Simulation summary

GGA-PBE predicts that BaCaOsH6 (F-43m) has a volume of the conventional unit cell of 460.8 Å³ and a number of atoms in the cell of 36.